Computed values

According to PBEsol, MnRu2As (Fm-3m) has a volume of the conventional unit cell (16 atoms) of 211.8 Å³.
At the r2SCAN level, monoclinic Pb3HgTe4 (Pm, no. 6) shows a volume of the unit cell of 326.5 Å³ and a number of atoms in the cell of 8.
According to r2SCAN+rVV10, monoclinic Cs3FeS3 (C2/m, no. 12) has a unit cell volume of 937.2 Å³, a number of formula units Z of 4 and a volume per atom of 33.47 Å³.
According to LDA, trigonal PdCo2Si6 (P-3m1, no. 164) has a unit cell volume of 118.8 Å³ and a number of formula units Z of 1.
At the r2SCAN level, orthorhombic Y3Rh4As4 (Immm, no. 71) shows a cell volume of 393.1 Å³, a number of atoms in the cell of 22 and a volume per atom of 17.87 Å³.
According to AM05, α-gallium mononitride has a conventional cell volume of 45.60 Å³ and a number of formula units Z of 2.
According to PET-OMAD-S (machine-learned potential), Hf2TaNb3W2Si4 (Pm) has a cell volume of 191.9 Å³ and a number of formula units Z of 1.
According to MACE-MPA-0 (machine-learned potential), orthorhombic potassium cyanide (Pmmn, no. 59) (remark: doubtful: it relaxed to a cell whose proportions differ from the given one's by over 8%) has a unit cell volume (6 atoms) of 138.2 Å³.
According to PET-MAD-S 1.6 (machine-learned potential), PtAuAgZn (P4mm) has a volume of the conventional unit cell of 63.95 Å³ and a number of formula units Z of 1.
At the PET-OMat-S (machine-learned potential) level, tetragonal K2In3 (I4/mmm, no. 139) shows a cell volume (Z = 4) of 764.8 Å³ and a volume per atom of 38.24 Å³.
At the r2SCAN level, monoclinic Zn4In2O6(O2) (P2/m, no. 10) shows a cell volume of 169.0 Å³ and a number of atoms in the cell of 14.
According to PBEsol, rocksalt potassium fluoride has a volume of the conventional unit cell of 149.7 Å³, a number of atoms in the cell of 8 and a volume per atom of 18.71 Å³.
At the r2SCAN+rVV10 level, monoclinic CsSrAsSe4 (P2_1/m, no. 11) shows a conventional cell volume (Z = 2) of 457.8 Å³.
At the PBEsol level, tetragonal Sr2PdGa10 (I4/mmm, no. 139) shows a unit cell volume of 509.5 Å³ and a number of atoms in the cell of 26.
According to PBEsol+D3, BaSr4Te5 (C2/m) has a volume of the conventional unit cell (20 atoms) of 732.1 Å³.
According to r2SCAN+rVV10, monoclinic BaCuTe2 (P2_1/c, no. 14) has a cell volume (Z = 4) of 469.9 Å³.
According to PBEsol, tetragonal SnO2 (tin(IV) oxide) (I4/m, no. 87) has a unit cell volume of 362.6 Å³ and a number of formula units Z of 8.
At the HSE12+SOC level, tetragonal CaRuAl2 (P4/mmm, no. 123) shows a volume of the conventional unit cell of 72.08 Å³ and a number of formula units Z of 1.
At the SCAN level, MgAl2SnO6 (R32) shows a cell volume V (hexagonal axes) of 283.0 Å³, a number of atoms in the cell of 30 and a volume per atom of 9.434 Å³.
According to HSE06, monoclinic Mg4CdBeS6 (P2/m, no. 10) has a unit cell volume of 210.2 Å³, a number of formula units Z of 1 and a volume per atom of 17.52 Å³.
According to r2SCAN, monoclinic InGa11Si36C36N12 (Cm, no. 8) has a volume of the conventional unit cell of 2031 Å³ and a number of atoms in the cell of 192.
At the PBEsol level, tetragonal CoF2 (cobaltous fluoride) (P4_2/mnm, no. 136) shows a unit cell volume of 67.67 Å³ and a number of atoms in the cell of 6.
According to SOGGA11, Hg2SeTe (Pmmn) has a cell volume V of 201.8 Å³, a number of formula units Z of 2 and a volume per atom of 25.22 Å³.
At the r2SCAN level, trigonal Lu3PSe2 (P-3m1, no. 164) shows a unit cell volume (Z = 1) of 130.5 Å³.
According to PBEsol, trigonal HfTaNb (P3m1, no. 156) has a unit cell volume of 56.26 Å³ and a number of atoms in the cell of 3.
At the r2SCAN level, tetragonal Ba35GdGe16O4 (P4/m, no. 83) shows a cell volume (Z = 1) of 2010 Å³.
According to PBEsol, rhombohedral Sc4GaN5 (R-3m, no. 166) has a volume of the conventional unit cell (hexagonal axes) of 323.6 Å³, a number of formula units Z of 3 and a volume per atom of 10.79 Å³.
At the PBEsol level, monoclinic TiCoTe4 (P2/m, no. 10) shows a unit cell volume (Z = 1) of 144.0 Å³ and a volume per atom of 23.99 Å³.
According to PET-OMat-S (machine-learned potential), FeCoNi (P3m1) has a conventional cell volume of 33.27 Å³, a number of formula units Z of 1 and a volume per atom of 11.09 Å³.
At the r2SCAN level, rhombohedral KNa2Au3P2 (R-3m, no. 166) shows a unit cell volume (hexagonal axes, 24 atoms) of 562.5 Å³.
According to PBE, Hf4Mn7Si6 (Im-3m) has a unit cell volume of 487.6 Å³ and a number of formula units Z of 2.
According to HSE06, tetragonal KRb3Mg4Bi4 (I4mm, no. 107) has a cell volume V of 853.5 Å³, a number of atoms in the cell of 24 and a volume per atom of 35.56 Å³.